Simulation summary

- Sr3CaU2N6 (space group C2/m, No. 12): r2SCAN shifted to the HSE06 gap refractive index extrapolated to infinite wavelength 2.45, electronic contribution to the dielectric constant 6.02, index of refraction at 589 nm 2.65, optical birefringence (λ → ∞) 0.172, refractive-index anisotropy at 589 nm 0.132, direct absorption onset at α = 1 μm⁻¹ 2.02 eV
- Zn2SnO4 (zinc orthostannate) (space group Cmmm, No. 65), aluminum-for-tin substitution (Al(Sn)): r2SCAN with HSE06 band edges trap level E_t − E_v (0/-) 1.12 eV, trap depth E_c − E_t (0/-) 1.37 eV
- Cu3NbTeSe3 (space group R3m), at 300 K: r2SCAN meta-GGA κ_ph 4.7 W/m-K, monoisotopic lattice thermal conductivity 4.8 W/m-K, κ_L at 100 nm grain size 2.6 W/m-K, lattice heat diffusivity 2.8 mm²/s, volumetric specific heat at constant volume 1.66 MJ/(m³ K), specific-heat-weighted anharmonic phonon linewidth in percent of frequency 1.4
- palmierite-type strontium orthovanadate, -1% (10-10) biaxial strain: HSE06+BSE binding energy of the first direct exciton 1.943 eV, E_X (lowest bright state) 4.038 eV, index of refraction at 589 nm (excitons included) 2.013
- Cu(AsF6)F (space group Imma): r2SCAN meta-GGA C11 93.3 GPa, C12 19.3 GPa, C13 10.0 GPa, C22 59.9 GPa, C23 14.9 GPa, C33 10.5 GPa
- BaCoOS (space group Cmcm): r2SCAN meta-GGA net magnetization 0.0 μ_B/atom
- Y2Ag7Al3 (space group P2/m, No. 10): r2SCAN meta-GGA yttrium 4d density of states at the Fermi energy per eV per yttrium atom 0.87, silver 4d density of states at the Fermi energy per eV per silver atom 0.052, aluminum 3p density of states at the Fermi energy per eV per aluminum atom 0.41
- Pb (001) in contact with molybdenum disilicide-structured WSi2 (101): r2SCAN+rVV10 separation work 1.34 J m⁻², adhesion energy W_ad (capped at twice the metal's surface energy) 0.93 J m⁻², Young's contact angle 0 °, interfacial spacing d 2.21 Å
- Cs2ReIBr5 (space group I4mm, No. 107): HSE06 hybrid DFT calculated smallest direct gap 2.74 eV
- HfZrMoZn (space group P4mm, No. 99): r2SCAN meta-GGA ħω_p 4.75 eV, rms Fermi velocity ⟨v_F²⟩^(1/2) 4.26 ×10⁵ m/s, bulk resistivity × electron mean free path 9.93 ×10⁻¹⁶ Ω m², ω_p,min 3.97 eV, largest principal plasma frequency 5.09 eV, product of bulk resistivity and mean free path (ρ_0λ) along the optimal axis 8.72 ×10⁻¹⁶ Ω m²
- InGaSeS2 (space group P-3m1, No. 164), (0001) surface: r2SCAN+rVV10 (remark: about 1.9 eV more on a face of like energy) E_vac − E_VBM (semilocal DFT) 5.42 eV, surface electron affinity E_ea calculated with a semilocal XC functional 3.90 eV
- Sr2Mg3O5 (space group Immm, No. 71), uniaxial [001] strain of -0.8%: SevenNet-l3i5+D3(BJ) (machine-learned potential) elastic strain energy 0.486 meV atom⁻¹, σ (uniaxial, tension positive) -1.522 GPa
- Ni3O4 (space group Cmmm, No. 65): PBEsol+U position of the strongest infrared absorption band 547 cm-1, I_IR of the strongest band 1207 km/mol, total IR intensity 3017 km/mol, highest longitudinal-optic (LO) polar mode frequency 659 cm-1
- KSrAsO4 (space group P212121, No. 19): r2SCAN meta-GGA mean Bader charge on potassium atoms 0.85 e, mean Bader charge on strontium atoms 1.68 e, mean Bader charge on arsenic atoms 2.76 e, mean Bader charge on oxygen atoms -1.32 e
- Sr2LaAu3 (space group Cmmm): r2SCAN meta-GGA unscreened plasma energy of the conduction electrons 4.05 eV, lowest principal unscreened plasma frequency 3.45 eV, lowest-energy plasmon 2.57 eV, transparency bandwidth above the plasmon resonance 0.00 eV, plasmonic quality factor −ε_1/ε_2 at 633 nm 0.97, solar absorptance α_s (opaque) 37 %
- CoTa2O6 (space group P42/mnm): r2SCAN+U electric field gradient V_zz at Co -9.23 ×10²¹ V/m², η of the EFG at Co 0.16, Co NQCC (absolute value) 93.7 MHz, highest nuclear quadrupole resonance frequency of cobalt 20.0 MHz, electric field gradient V_zz at Ta 8.04 ×10²¹ V/m², η of the EFG at Ta 0.68